Formula & Space group & Theory & Cell volume [Å³] & Number of atoms in the cell & Volume per atom [Å³] \\
\hline
Lu$_{2}$ZrO$_{5}$ & C2/m & r²SCAN & 422.7 & 32 & 13.21 \\